DFT results

Task: estimate the r2SCAN+U result for Mn$_{7}$F$_{16}$ in R$\bar{3}$.
Answer: conventional cell volume (hexagonal axes) 941.2 Å³ and number of atoms in the cell 69

Task: estimate the r2SCAN+rVV10 result for La4As3 in I4/mmm.
Answer: conventional cell volume 818.4 Å³ and number of atoms in the cell 28

Task: estimate the r²SCAN result for TlFe$_{2}$S$_{2}$ in I4/mmm.
Answer: conventional cell volume (10 atoms) 196.8 Å³

Q: What does optB88-vdW give for W$_{2}$PtNi in Pmm2?
A: The conventional cell volume is 58.51 Å³ and the number of formula units Z is 1.

Q: What does r²SCAN give for Na$_{2}$ZnSiO$_{4}$ in Pc?
A: The conventional cell volume is 199.3 Å³ and the number of atoms in the cell is 16.

Q: What does DFT-LDA give for HfS$_{2}$ in P6$_{3}$mc?
A: The conventional cell volume is 125.9 Å³ and the number of atoms in the cell is 6.

Task: estimate the MACE-MPA-0 (machine-learned potential) result for Sr2CdZnO2Se2 in P3m1.
Answer: conventional cell volume 179.8 Å³ and number of atoms in the cell 8

Task: estimate the PET-OMat-S (machine-learned potential) result for MnFe$_{3}$Pt$_{4}$Ni$_{5}$ in Cm.
Answer: conventional cell volume (Z = 2) 336.3 Å³